Calculated properties

* PdIn [R$\bar{3}$m, rhombohedral]: r2SCAN+rVV10 unit cell volume (hexagonal axes) 107.3 Å³, number of formula units Z 3, volume per atom 17.88 Å³
* Mn$_2$HfSi$_2$O$_9$ [Cm, monoclinic]: r2SCAN+U+rVV10 volume of the unit cell (Z = 2) 329.8 Å³
* BiTeF [P6$_3$mc, hexagonal]: SevenNet-l3i5+D3(BJ) (machine-learned potential) cell volume V (6 atoms) 158.5 Å³
* GeSi$_7$C$_8$ [P3m1, trigonal]: GFN1-xTB (tight binding) cell volume V 182.4 Å³, number of formula units Z 1, volume per atom 11.40 Å³
* HfZrO4 [Cmmm]: SevenNet-l3i5 (machine-learned potential) cell volume 156.4 Å³, number of atoms in the cell 12, volume per atom 13.03 Å³
* In$_6$SbPTe$_4$ [C2/m, monoclinic]: HSE volume of the conventional unit cell (24 atoms) 666.9 Å³
* SnGe$_3$Si$_8$ [P3m1, trigonal]: r²SCAN unit-cell volume 262.1 Å³, number of atoms in the cell 12, volume per atom 21.84 Å³
* V6Ga2C [Immm]: GGA-PBEsol volume of the conventional unit cell 224.9 Å³, number of formula units Z 2
* Ba$_2$SrWO$_6$ [P2$_1$/c, monoclinic]: r²SCAN cell volume V (20 atoms) 317.0 Å³
* NbPdSi [I4mm, tetragonal]: SevenNet-l3i5 (machine-learned potential) unit-cell volume 94.87 Å³, number of atoms in the cell 6
* NiCuSn3 [P3m1]: GGA-PBE unit-cell volume 103.9 Å³, number of formula units Z 1
* In$_4$P$_3$As [P$\bar{4}$m2, tetragonal]: GGA-PBEsol unit cell volume 208.6 Å³, number of formula units Z 1
* hcp silver: r²SCAN unit cell volume 34.59 Å³, number of atoms in the cell 2, volume per atom 17.30 Å³
* Ba$_2$ScN$_4$ [I4/mmm, tetragonal]: r²SCAN cell volume 251.5 Å³, number of formula units Z 2
* ThCr2Si2-type BaCu$_2$S$_2$: PET-MAD-S 1.6 (machine-learned potential) unit cell volume 190.1 Å³, number of atoms in the cell 10
* BaSr$_2$Ru$_3$O$_9$ [Cmmm, orthorhombic]: SevenNet-l3i5 (machine-learned potential) unit-cell volume (Z = 2) 387.4 Å³, volume per atom 12.91 Å³
* BaIr$_2$O$_6$ [P$\bar{3}$1m, trigonal]: r²SCAN volume of the unit cell 135.9 Å³, number of formula units Z 1
* NbV$_3$B$_4$ [Cm, monoclinic]: r²SCAN volume of the unit cell (Z = 2) 154.5 Å³, volume per atom 9.656 Å³
* GaBAsSb [R3m, rhombohedral]: GGA-PBE unit cell volume (hexagonal axes) 253.1 Å³, number of formula units Z 3
* Ba$_2$CaB$_2$N$_4$ [R$\bar{3}$m, rhombohedral]: r2SCAN+rVV10 unit-cell volume (hexagonal axes) 1361 Å³, number of atoms in the cell 81
* KCd$_2$Hg$_2$As$_3$ [R$\bar{3}$m, rhombohedral]: GGA-PBEsol unit cell volume (hexagonal axes) 628.7 Å³, number of formula units Z 3, volume per atom 26.20 Å³
* Fe$_3$Zn [Immm, orthorhombic]: r²SCAN cell volume (Z = 2) 97.33 Å³
* tausonite (strontium titanate): GGA-PBE unit-cell volume (5 atoms) 61.35 Å³
* FeTe [P63/mmc]: LAK conventional cell volume (Z = 2) 86.92 Å³, volume per atom 21.73 Å³